First-principles data

Within GFN1-xTB (tight binding), ZrSi7C8 in P3m1, trigonal is found to have a cell volume V of 191.7 Å³ and a number of atoms in the cell of 16.